First-principles data

With HSE03, we obtain for tetragonal Ta₃Au (110) in No. 123 (9.5 Å film) (remark: doubtful) a density of states within about 0.2 eV of the Fermi energy of 0.761 states/eV per atom.
Calculations on tetragonal V₃Pd₂ in No. 139 with r2SCAN meta-GGA yield a formation enthalpy of -0.2 eV per atom.
Calculations on tetragonal Sc₂PtAg in No. 123 with SOGGA yield a formation enthalpy of -0.7 eV per atom.
With r2SCAN meta-GGA, we obtain for orthorhombic YBO₂Se (100) in No. 36 (YBO₂Se termination above YBO₂Se) a tensile surface stress τ averaged over in-plane directions of 0.5 N/m.